Computed values

When Y2Te3 (P-3m1) is calculated with r2SCAN+rVV10, the D_calc is 5.30 g/cm^3, the energy relative to competing phases is 80 meV/atom and the cohesive energy of the solid is 4.84 eV/atom.
We ran r2SCAN+U on LiMnF4 (P4_2/mmc) and found that its average volume per atom is 24.3 Å³ per atom.
When RhIrAl2 (P4/mmm) is calculated with r2SCAN meta-GGA, the average volume per atom is 13.3 Å³ per atom.
When Cu2Al3 (P-3m1) (+2% isotropic strain within the (0001) plane) is calculated with DFT (PBEsol), the intrinsic resistivity at 300 K is 10.0 uOhm cm.
When Li3Al2 (R-3m) (on the lattice of Li3In2) is calculated with DFT (PBEsol), the electronic DOS in a window of about ±0.2 eV centered on the Fermi energy is 0.221 states/eV per atom.
When cubic antiperovskite Na3HTe is calculated with HSE06 hybrid DFT, the theoretical minimum direct band gap is 3.74 eV.
We ran r2SCAN meta-GGA on NaIrIn2 (Cmcm) and found that its D_calc is 8.52 g/cm^3, its cohesive energy of the solid is 3.46 eV/atom and its total density of states (TDOS) at EF is 0.37 per eV per atom.
As measured, Sn (I41/amd) has a resistivity of 11.5 μΩ cm (293 K, bulk). We ran r2SCAN meta-GGA on white tin (Sn) and found that its intrinsic resistivity at 300 K is 10.9 uOhm cm.
When K4CdP2 (R-3m) is calculated with r2SCAN meta-GGA, the ion-clamped dielectric constant (r²SCAN) is 4.46.
When YPt2Ga2 (I4/mmm) is calculated with DFT (PBE), the D_calc is 10.81 g/cm^3, the energy relative to competing phases is 14 meV/atom, the cohesive energy of the solid is 5.01 eV/atom and the total density of states (TDOS) at EF is 0.54 per eV per atom.
We ran PBEsol+DMFT at 600 K with U = 6.8 eV and a fixed double counting on Co2Ni3Zn5 (P4/mmm) (u: 6.8, double counting: fixed, kelvin: 600) and found that its proportion of states on the magnetic ions at the poorer edge of the DMFT band gap, defined as 0 if the gap is absent or set by a broad band is 0.0 %.
When epsilon-TiH2 (under 2.5 GPa) is calculated with DFT (PBEsol), the product of resistivity and electron mean free path in the ab plane is 15.89 10⁻¹⁶ Ω m² and the ρλ product along [001] is 13.75 10⁻¹⁶ Ω m².